{"formula": "ScCuKSe3", "sg": "Cmcm", "xc": "DFT (r2SCAN)", "net moment [μB per atom]": 0.0}